Pt3Sb2 (P-3m1, #164) was studied in DFT-r2SCAN, where its E above hull equals 90 meV/atom, its cohesive energy Ec equals 4.72 eV/atom, its electronic DOS g(EF) equals 0.40 per eV per atom, its bare electronic specific heat coefficient γ equals 4.75 mJ/(mol K²), its D_calc equals 13.76 g/cc and its heat of formation with spin-orbit effects included equals -0.249 eV/atom.

Within r2SCAN+rVV10, BiInCa2As (P21/m, #11) is found to have an E above hull of 34 meV/atom, a cohesive energy Ec of 3.46 eV/atom, an electronic DOS g(EF) of 0.17 per eV per atom, a bare electronic specific heat coefficient γ of 2.00 mJ/(mol K²), a D_calc of 5.67 g/cc and a heat of formation with spin-orbit effects included of -0.916 eV/atom.